CsRb5Mg5Br2Cl14 [I4mm] was studied in r2SCAN+rVV10, where its unit cell volume (Z = 2) equals 1425 Å³ and its volume per atom equals 26.39 Å³.
Within r2SCAN+rVV10, intermetallic WAl4 [Cm] is found to have a unit cell volume of 473.1 Å³, a number of formula units Z of 6 and a volume per atom of 15.77 Å³.
Within DFT-r2SCAN, intermetallic Y2PtSn [Pmn21] is found to have a unit cell volume of 200.3 Å³ and a number of formula units Z of 2.
Si3GeO8 [P1] was studied in DFT-HSE06, where its unit cell volume equals 188.6 Å³, its number of atoms in the cell equals 12 and its volume per atom equals 15.72 Å³.
Within DFT-HSE06, M'-YTaO4 [P2/c] is found to have a unit cell volume (12 atoms) of 147.1 Å³.
Within r2SCAN+rVV10, the beryllium indium gallium telluride BeInGaTe4 [I-4] is found to have a unit cell volume of 421.0 Å³ and a number of formula units Z of 2.
the francium indium telluride Fr5InTe4 [I222] was studied in r2SCAN+rVV10, where its unit cell volume (Z = 2) equals 1136 Å³.
Si2GeC [Pm] was studied in DFT-PBE, where its unit cell volume (16 atoms) equals 251.5 Å³.
Pb2Nb2O7 [Fd-3m] was studied in DFT-PBEsol, where its unit cell volume equals 1220 Å³ and its number of atoms in the cell equals 88.
Within DFT-r2SCAN, AcB3O6 [C2/c] is found to have a unit cell volume (40 atoms) of 447.2 Å³.
Within DFT-r2SCAN, CaEuNBr [R3m] is found to have a unit cell volume (hexagonal axes, 12 atoms) of 257.9 Å³ and a volume per atom of 21.49 Å³.
CdHg2Se2Te [Cmc21] was studied in PET-OMAD-S+D3(BJ) (machine-learned potential), where its unit cell volume equals 705.5 Å³ and its number of formula units Z equals 4.